Ca2NiIn3 (space group Pmm2); r2SCAN; ρλ product along the least favorable axis: 23.7 ×10⁻¹⁶ Ω m²
ScZr12Al3 (space group P4/mmm); r2SCAN; ρλ product along the least favorable axis: 25.2 ×10⁻¹⁶ Ω m²
Y2CuGa (space group P4/mmm); r2SCAN; ρλ product along the least favorable axis: 13.9 ×10⁻¹⁶ Ω m²
La4RhSn (space group C2/c); r2SCAN; ρλ product along the least favorable axis: 58.2 ×10⁻¹⁶ Ω m²
AgBi2IrO6 (space group R3); r2SCAN; ρλ product along the least favorable axis: 426 ×10⁻¹⁶ Ω m²
CaRuIrP2 (space group I-4m2); r2SCAN; ρλ product along the least favorable axis: 21.7 ×10⁻¹⁶ Ω m²
Tb2ReC2 (space group Pnma); r2SCAN; ρλ product along the least favorable axis: 33.9 ×10⁻¹⁶ Ω m²
Al5Si (space group Cmmm); r2SCAN; ρλ product along the least favorable axis: 6.34 ×10⁻¹⁶ Ω m²